DFT results

RPBE run on bismuth oxyselenide (space group I4/mmm, #139) finished: volume of the conventional unit cell = 196.3 Å³, number of atoms in the cell = 10
GGA-PBE run on gold sesquioxide (space group Fdd2, #43) finished: cell volume V = 556.2 Å³, number of formula units Z = 8, volume per atom = 13.91 Å³
Stillinger-Weber (force field) run on Zn₃S₂Se (space group P3m1, #156) finished: volume of the conventional unit cell = 125.2 Å³, number of atoms in the cell = 6
r2SCAN+D4 run on claudetite (arsenious oxide) finished: volume of the unit cell (Z = 4) = 310.6 Å³
optPBE-vdW run on PdSe2 (space group Pbca) finished: unit cell volume = 251.6 Å³, number of atoms in the cell = 12
GGA-PBEsol run on Bi₆SbO₁₂ (space group R3̄, #148) finished: cell volume (hexagonal axes, Z = 3) = 854.4 Å³
GGA-PBE run on trisilver arsenide (space group Pm3̄m, #221) finished: volume of the conventional unit cell (Z = 1) = 73.79 Å³
r2SCAN+U run on Na₂LiTiF₆ (space group P2₁/c, #14) finished: volume of the unit cell (20 atoms) = 227.2 Å³, volume per atom = 11.36 Å³
r2SCAN meta-GGA run on Ta2CrB6 (space group P6/mmm) finished: unit cell volume (Z = 1) = 78.75 Å³, volume per atom = 8.750 Å³
r2SCAN meta-GGA run on Sr₃Ag₄Al₄ (space group I4̄3m, #217) finished: volume of the conventional unit cell = 533.9 Å³, number of atoms in the cell = 22
HSE06 hybrid DFT run on RuCuP (space group F4̄3m, #216) finished: unit-cell volume (Z = 4) = 159.7 Å³
GGA-PBE run on LuF3 (space group P-3m1) finished: unit cell volume (Z = 1) = 57.58 Å³
r2SCAN+D4 run on AuGa₂ (space group Fm3̄m, #225) finished: cell volume V = 224.0 Å³, number of formula units Z = 4, volume per atom = 18.66 Å³
r2SCAN+U run on garnet-type Co₃Al₂Si₃O₁₂ finished: unit cell volume (160 atoms) = 1504 Å³
PET-MAD-S 1.6 (machine-learned potential) run on Y₃GaAl₃P₇ (space group R3m, #160) finished: unit cell volume (hexagonal axes, 42 atoms) = 1042 Å³
r2SCAN meta-GGA run on Pb₂Sn₂SeTe₃ (space group Pmmm, #47) finished: unit cell volume = 258.5 Å³, number of formula units Z = 1, volume per atom = 32.31 Å³
r2SCAN+rVV10 run on Fr2KInSb2 (space group Ibam) finished: unit cell volume (Z = 4) = 1031 Å³
r2SCAN+U run on SrCoO3 (space group P63/mmc) finished: volume of the conventional unit cell = 119.0 Å³, number of formula units Z = 2
r2SCAN+rVV10 run on Cu₂SnTe₃ (space group Imm2, #44) finished: unit cell volume = 338.6 Å³, number of formula units Z = 2, volume per atom = 28.22 Å³
r2SCAN meta-GGA run on Fe₂MnGa (space group P4/mmm, #123) finished: conventional cell volume = 50.44 Å³, number of atoms in the cell = 4, volume per atom = 12.61 Å³
GGA-PBEsol run on LaRhNiP₂ (space group I4̄m2, #119) finished: volume of the unit cell (10 atoms) = 157.0 Å³, volume per atom = 15.70 Å³
HSE06 hybrid DFT run on K₂LiP (space group R3m, #160) (remark: doubtful: it relaxed to a cell whose proportions differ from the given one's by over 8%) finished: unit-cell volume (hexagonal axes) = 361.5 Å³, number of formula units Z = 3, volume per atom = 30.12 Å³
r2SCAN meta-GGA run on TiMo₂P (space group I4̄2m, #121) finished: conventional cell volume (32 atoms) = 469.8 Å³
HSE06 hybrid DFT run on SnSi₂O₆ (space group C2/c, #15) finished: unit cell volume = 438.5 Å³, number of formula units Z = 4, volume per atom = 12.18 Å³
PET-MAD-S 1.6 (machine-learned potential) run on TaNbSi₄ (space group P2, #3) finished: unit cell volume = 258.4 Å³, number of formula units Z = 3
GGA-PBE run on Ag₂Cu₃Cl₄Br (space group R3m, #160) finished: unit-cell volume (hexagonal axes, 30 atoms) = 692.4 Å³
GGA-PBEsol run on Ni3Ir (space group Immm) finished: conventional cell volume (Z = 2) = 91.53 Å³
GGA-PBEsol run on NiAs-type platinum monobismuthide finished: cell volume (4 atoms) = 90.49 Å³
PET-OMat-S (machine-learned potential) run on In₃Ga₃WO₁₂ (space group R3, #146) finished: unit-cell volume (hexagonal axes) = 672.6 Å³, number of formula units Z = 3, volume per atom = 11.80 Å³
HSE06 hybrid DFT run on SrPdAuAsBi (space group P4/nmm, #129) finished: volume of the unit cell (Z = 2) = 239.6 Å³
r2SCAN+rVV10 run on Fe (space group I4/mmm) finished: volume of the conventional unit cell (2 atoms) = 22.47 Å³
r2SCAN meta-GGA run on CoPt₆Al (space group P4/mmm, #123) finished: unit-cell volume = 117.1 Å³, number of formula units Z = 1, volume per atom = 14.64 Å³